DFT (PBEsol) gives NaAlGe [F-43m] a volume of the conventional unit cell of 251.2 Å³, a number of formula units Z of 4 and a volume per atom of 20.94 Å³. r2SCAN meta-GGA predicts that pyrite-type SiAs2 has a cell volume of 222.0 Å³ and a number of formula units Z of 4. DFT (PBEsol) predicts that ZnInGaTe4 [C2] has a unit cell volume (Z = 2) of 435.2 Å³. vdW-DF3-opt2 gives Re2Al [I4/mmm] a volume of the conventional unit cell (Z = 2) of 85.56 Å³ and a volume per atom of 14.26 Å³. vdW-DF2 predicts that BaSn5 [P6/mmm] has a unit cell volume of 209.1 Å³ and a number of formula units Z of 1. r2SCAN meta-GGA gives Gd2RuH6 [Fm-3m] a volume of the unit cell of 373.0 Å³ and a number of formula units Z of 4. r2SCAN meta-GGA gives MgGeN2 [P3m1] a unit cell volume (Z = 1) of 47.73 Å³. r2SCAN meta-GGA gives Sc4ZrRh5 [P4/mmm] a cell volume of 168.1 Å³, a number of atoms in the cell of 10 and a volume per atom of 16.81 Å³. r2SCAN meta-GGA gives CoCu2Al2 [I4mm] a conventional cell volume of 122.1 Å³ and a number of formula units Z of 2. HSE06 hybrid DFT predicts that Ga3AlPAs3 [R3m] has a cell volume (hexagonal axes, 24 atoms) of 534.9 Å³. DFT (PBEsol) gives B-Nb2O5 [C2/c] a unit cell volume of 335.4 Å³ and a number of atoms in the cell of 28. DFT (PBE) gives BaSrTi2O6 [Amm2] a cell volume V of 256.5 Å³ and a number of atoms in the cell of 20. DFT (PBEsol) gives SrLa2Ga3 [P4/mmm] a unit cell volume of 158.4 Å³, a number of formula units Z of 1 and a volume per atom of 26.40 Å³. r2SCAN meta-GGA predicts that BaPtSbF [P4/nmm] has a unit cell volume (8 atoms) of 188.2 Å³. r2SCAN+rVV10 predicts that CoGa2S4 [P-3m1] has a unit cell volume of 132.9 Å³ and a number of formula units Z of 1. SevenNet-0 (machine-learned potential) gives Zn3P2 [Pn-3m] a unit cell volume (Z = 2) of 186.6 Å³. DFT (PBEsol) gives HfZrGa2 [I4_1md] a volume of the conventional unit cell (16 atoms) of 294.3 Å³. r2SCAN meta-GGA gives HfOsSi [P-62m] a unit cell volume of 140.4 Å³ and a number of formula units Z of 3. revPBE predicts that fcc Cu has a volume of the conventional unit cell (4 atoms) of 49.27 Å³ and a volume per atom of 12.32 Å³. DFT-LDA predicts that SiC [P3m1] (remark: doubtful: it relaxed to a cell whose proportions differ from the given one's by over 8%) has a cell volume V (6 atoms) of 61.86 Å³. r2SCAN meta-GGA gives LaScNi4In2 [P-6m2] a volume of the conventional unit cell (8 atoms) of 141.8 Å³ and a volume per atom of 17.72 Å³. HSE06 hybrid DFT predicts that Co5Al6 [Immm] has a unit-cell volume (Z = 2) of 263.3 Å³. rev-vdW-DF2 predicts that SrZnSi3 [I4mm] has a cell volume (Z = 2) of 194.0 Å³. PET-MAD-S 1.6+D3(BJ) (machine-learned potential) gives Al2NP [P-6m2] a volume of the conventional unit cell (Z = 1) of 66.12 Å³. AM05 gives MoV2C2 [R-3m] a cell volume (hexagonal axes, Z = 3) of 157.1 Å³ and a volume per atom of 10.47 Å³. DFT (PBEsol) predicts that Sc3As2Te [P-3m1] has a unit cell volume (Z = 1) of 128.2 Å³ and a volume per atom of 21.37 Å³. r2SCAN meta-GGA gives ZrTaPtGe2 [Cm] a unit cell volume (Z = 4) of 343.5 Å³. r2SCAN meta-GGA gives KY2PS2 [P-3m1] a volume of the conventional unit cell of 149.6 Å³ and a number of atoms in the cell of 6. r2SCAN+rVV10 predicts that Na2AgVSe4 [Pc] has a unit-cell volume of 399.4 Å³ and a number of formula units Z of 2. HSE06 hybrid DFT gives BaPdF4 [I4/mcm] a cell volume V of 420.2 Å³ and a number of formula units Z of 4. r2SCAN+SOC predicts that Mo2BGa [P6_3/mmc] has a conventional cell volume (8 atoms) of 108.2 Å³. rev-vdW-DF2 predicts that HfSn2Se6 [P-3m1] has a unit cell volume of 239.0 Å³ and a number of formula units Z of 1.